According to r2SCAN+rVV10, Br4S9V4 (P4/nmm, #129) has an exfoliation energy per unit area of 12.7 meV/Å^2, an E_exf of 45 meV per atom, a monolayer ionization energy of 5.77 eV, a monolayer electron affinity of 4.83 eV and a monolayer thickness between outermost atomic centers of 5.03 Å.